First-principles data

Compound	Symmetry	Method	Result
cubic intermetallic ZrAgAuZn	F-43m	DFT-r2SCAN	interband ε2 (0.5 eV) 11; interband ε2 (0.75 eV) 40; interband ε2 (1 eV) 37; interband ε2 (1.25 eV) 31; interband ε2 (1.5 eV) 26; interband ε2 (2 eV) 14
rhombohedral As3 Ge1 Sc8 Te4	R-3m	DFT-r2SCAN	interband ε2 (3 eV) 9.8; interband ε2 (5 eV) 8.8
monoclinic intermetallic PdCu3Al2	C2/m	DFT-r2SCAN	interband ε2 (3 eV) 11; interband ε2 (5 eV) 6.6
ScZrAs2	I41/amd	DFT-r2SCAN	interband ε2 (0.5 eV) 27; interband ε2 (0.75 eV) 16; interband ε2 (1 eV) 9.3; interband ε2 (1.25 eV) 7.9; interband ε2 (1.5 eV) 7.5; interband ε2 (2 eV) 8.9
orthorhombic copper gallium silicide (Cu5GaSi)	Cmcm	DFT-r2SCAN	interband ε2 (3 eV) 13; interband ε2 (5 eV) 6.4
rhombohedral intermetallic Rh2AuSn4	R-3m	DFT-r2SCAN	interband ε2 (3 eV) 14; interband ε2 (5 eV) 7.4
tetragonal lanthanum magnesium iridium germanide (LaMgIrGe2)	I-4m2	DFT-r2SCAN	interband ε2 (0.5 eV) 41; interband ε2 (0.75 eV) 40; interband ε2 (1 eV) 29; interband ε2 (1.25 eV) 21; interband ε2 (1.5 eV) 18; interband ε2 (2 eV) 17
monoclinic intermetallic PdPt2In2	C2/c	DFT-r2SCAN	interband ε2 (0.5 eV) 76; interband ε2 (0.75 eV) 45; interband ε2 (1 eV) 32; interband ε2 (1.25 eV) 29; interband ε2 (1.5 eV) 23; interband ε2 (2 eV) 15
tetragonal intermetallic AgGaSn	P4/nmm	DFT-r2SCAN	interband ε2 (0.5 eV) 79; interband ε2 (0.75 eV) 77; interband ε2 (1 eV) 78; interband ε2 (1.25 eV) 51; interband ε2 (1.5 eV) 34; interband ε2 (2 eV) 22
orthorhombic intermetallic TiTaW4	Cmmm	DFT-r2SCAN	interband ε2 (3 eV) 21; interband ε2 (5 eV) 25
tetragonal intermetallic Ba2Pt4ZnSn3	P-4m2	DFT-r2SCAN	interband ε2 (0.5 eV) 77; interband ε2 (0.75 eV) 42; interband ε2 (1 eV) 30; interband ε2 (1.25 eV) 20; interband ε2 (1.5 eV) 17; interband ε2 (2 eV) 14